First-principles data

| Crystal | Symmetry | Case | Functional | Remark | Result | lab value |
|---|---|---|---|---|---|---|
| N12 P6 S1 Zn4 | I-43m, no. 217 | n-type conduction | r²SCAN + spin-orbit coupling | - | peak thermoelectric power factor per relaxation time at 300 K for a thermopower magnitude of 100 μV/K or more 3.5 ×10¹⁰ W/(m K² s); peak thermoelectric power factor per relaxation time at 600 K for a thermopower magnitude of 100 μV/K or more 17 ×10¹⁰ W/(m K² s) | - |
| Sr2Zn3 | Cmcm | - | DFT-r2SCAN | - | ρλ along the worst axis 22.6 ×10⁻¹⁶ Ω m² | - |
| Gd2 Li1 O6 Os1 | P21/c, no. 14 | - | DFT-r2SCAN | - | abs(m_spin) on Gd (SOC) 6.82 Bohr magnetons; abs(m_spin) on Os (SOC) 1.29 Bohr magnetons | - |
| Cd3 S2 Te2 Zn1 | P3m1, no. 156 | neutral Zn vacancy defect (Vac_{Zn}), 32-atom cell, chemical potentials of the pure elements | AM05 | doubtful: it includes the strain energy of another functional's geometry | E_form 2.5 eV | - |
| NiSi2 (nickel disilicide) | Cmce, no. 64 | - | DFT-r2SCAN | - | Fermi-level DOS projected onto Ni 3d orbitals (per eV per Ni atom) 0.36; Fermi-level DOS projected onto Si 3p orbitals (per eV per Si atom) 0.16 | - |
| Al2 Cu2 Se3 Te1 | C2, no. 5 | - | WC | - | m_e* 0.11 m_0 | - |
| pyrite-type platinum diarsenide | - | T = 600 K | DFT-r2SCAN | - | frequency at which the normalised accumulated lattice thermal conductivity reaches 50% 65 cm^-1; frequency at which the normalised accumulated lattice thermal conductivity reaches 90% 126 cm^-1 | - |
| MgCuSn | F-43m | - | DFT-r2SCAN | - | ħω_p 7.1 eV; root-mean-square Fermi velocity 1.08 ×10⁶ m/s; electron–phonon coupling-weighted log-average phonon energy ħω_log 16 meV; coupling-weighted RMS phonon energy 19 meV; λ⟨ω²⟩ 98 meV²; median phonon energy weighted by α²F(ω)/ω 17 meV | - |
| amorphous Zr0.6Ca0.4O1.6 on GaN | - | - | r²SCAN with hybrid band edges | a learned potential made the glass | valence band offset (VBO, hole barrier) 1.151 eV | - |
| hexagonal AlN(11-20) on a trigonal SrMg2N2(10-11) substrate, lattice match 3 | - | - | r²SCAN+rVV10 with HSE06 band edges | - | VBO (AlN − SrMg2N2) -1.18 eV; CBO (AlN − SrMg2N2) 1.52 eV | - |
| As1 P1 U1 | P4/nmm, no. 129 | (100) surface plane, As1 P1 U1-terminated, with As1 P1 U1 beneath | DFT-r2SCAN | - | displacement of surface arsenic atoms away from the middle of the slab -0.02 Å; displacement of surface phosphorus atoms away from the middle of the slab -0.03 Å; displacement of surface uranium atoms away from the middle of the slab -0.24 Å | - |
| forsterite (dimagnesium silicate) | Pnma, no. 62 | Li atom occupying a Mg lattice site (Li_{Mg}) | r²SCAN, against HSE06's band edges | - | acceptor ionisation energy (E_A − E_V) 1.85 eV; trap depth of the deepest defect level, relative to the nearest band edge 1.85 eV | - |
| At1 Br2 Tl3 | Immm, no. 71 | - | r²SCAN+rVV10 shifted to the HSE06 gap | - | calculated absorption threshold measured from the band-gap energy 0.14 eV; energy at which direct absorption first reaches 10 per micrometre 3.28 eV; α at 589 nm (direct transitions only) 0.00 per μm; ideal solar cell efficiency for a 0.5 μm thick absorber with direct absorption only 13.6 % | - |
| Br1 Cd1 Cl2 Tl1 | Cmcm, no. 63 | - | r²SCAN+rVV10 | - | E_f -1.2 eV atom⁻¹ | - |
| Ba1 Mg1 Sn1 Te3 | P21/m, no. 11 | - | r²SCAN+rVV10 | - | Ba 5p orbital occupancy per atom 6.0; occupied Ba 5p band center relative to the valence band maximum -13.54 eV; Sn 5s orbital occupancy per atom 1.9; occupied Sn 5s band center relative to the valence band maximum -5.48 eV; Sn 5p orbital occupancy per atom 1.9; Te 5s orbital occupancy per atom 1.8 | - |
| Nb1 P1 Ru1 | Pnma, no. 62 | - | DFT-r2SCAN | - | average interband ε₂ between 800 and 2500 nm 35 | - |
| Ca1 Pt1 Ru1 Si2 | I-4m2, no. 119 | - | DFT-r2SCAN | - | minimum platinum–silicon bond distance d_min 2.40 Å; minimum ruthenium–silicon bond distance d_min 2.40 Å; minimum calcium–silicon bond distance d_min 3.16 Å | - |
| MgSO4·5H2O | P-1 | - | r²SCAN+rVV10 | - | m_e* 0.52 m_0 | - |
| amorphous La18.18Hf18.18O63.64 | - | Cl atom occupying an O site (Cl_{O}) | DFT-HSE06 | this method missed its lab check; a learned potential made the glass; only 2 of 6 sites gave a value | 1σ site-to-site variation in the vertical trap level above E_V, charge state change 0 to +1 0.57 eV | - |
| F6 Pb1 Pd1 Rb1 | Imma, no. 74 | - | DFT-r2SCAN | - | Pd 4d orbital occupancy per atom 7.9; occupied Pd 4d band center relative to the valence band maximum -2.99 eV; F 2p orbital occupancy per atom 5.6; occupied F 2p band center relative to the valence band maximum -3.64 eV | - |
| Y6Ge2TeS3 | C2/m | - | DFT-r2SCAN | - | principal EFG component V_zz at the Ge site -0.76 ×10²¹ V/m²; EFG asymmetry parameter η at the Ge site 0.77; unsigned quadrupole coupling constant (QCC) of Ge 3.58 MHz; highest Ge NQR frequency 0.567 MHz; principal EFG component V_zz at the Te site 4.45 ×10²¹ V/m²; EFG asymmetry parameter η at the Te site 0.50 | - |
| Ni7 Sc3 Zn2 | R-3m, no. 166 | - | DFT-r2SCAN | - | bandwidth of hyperbolic dispersion 0.00 eV; average interband ε₂ between 800 and 2500 nm 60 | - |
| Cd3 Cs2 K2 O5 | P-1, no. 2 | - | r²SCAN shifted to the HSE06 gap | - | calculated absorption threshold measured from the band-gap energy 0.05 eV; energy at which direct absorption first reaches 10 per micrometre 3.32 eV; α at 589 nm (direct transitions only) 0.00 per μm; ideal solar cell efficiency for a 0.5 μm thick absorber with direct absorption only 9.7 % | - |
| Al4 As2 S3 | Cmc21, no. 36 | - | r²SCAN+rVV10 | - | E_f -0.9 eV atom⁻¹ | - |
| Ta2O5 | C2/m | - | r²SCAN+rVV10 | - | ρ 7.63 g/cc | Ta2O5 (rhombic): density 8.2 g/cm³ |
| Ag1 Br6 Cs1 Pt1 | P312, no. 149 | - | r²SCAN+rVV10 | - | m_n* parallel to the (001) plane 4.8 m_0; effective electron mass in the c direction 5.2 m_0 | - |
| Ca2Cu5Zn5 | Pmmm | - | DFT-r2SCAN | - | CIE L* 89; redness (a*) 0.00; CIELAB b* 16; chroma in the CIE L*a*b* colour space 16 | - |
| Co1 La1 N1 | P42/mmc, no. 131 | - | DFT-r2SCAN | - | unscreened Drude plasma frequency ħω_p 2.37 eV; smallest principal Drude plasma energy ħω_p 0.35 eV; energy of the lowest plasmon mode 10.96 eV; total solar absorptance of an opaque surface 53 %; visible transmittance T_vis at a film thickness of 10 nm 39 %; bandwidth of hyperbolic dispersion 0.04 eV | - |
| Be1 Mo1 Nb4 Si2 | I4/mcm, no. 140 | - | DFT-r2SCAN | - | ρ 7.26 g/cc; E_coh 6.06 eV atom⁻¹; DOS(E_F) 0.595 per eV per atom | - |
| As4 Hg1 Mg4 Zn1 | P3m1, no. 156 | uniaxial ε_[0001] = -4.5%, ε_⊥ = 0 | DFT-r2SCAN | - | calculated E_g 0.5 eV | - |
| Fe8 Mg1 Ti3 | R3m, no. 160 | - | EAM (force field) | - | single-crystal elastic constant C44 75.70 GPa; ν_VRH 0.301; longitudinal sound velocity v_l (polycrystalline) 6.711 km s⁻¹; transverse elastic wave velocity in the polycrystal 3.580 km s⁻¹; θ_D^el 498.1 K | - |
| Ag1 Bi1 Se4 Sn1 | Imma, no. 74 | - | r²SCAN+rVV10 | - | CIE L* 66; redness (a*) -2; CIELAB b* -6; chroma in the CIE L*a*b* colour space 6 | - |